Calculated properties

Compound	Symmetry	Theory	Energy above hull [meV/atom]	Cohesive energy [eV/atom]	States at Fermi level [per eV per atom]	Unenhanced Sommerfeld coefficient [mJ/(mol K²)]	Density [g/cm³]
triclinic Sc-Al compound Sc13Al2	P-1, #2	r2SCAN	117	4.01	0.98	34.8	2.98
monoclinic ScZrC (scandium zirconium carbide)	P21/c, #14	r2SCAN	50	6.42	0.68	4.80	4.70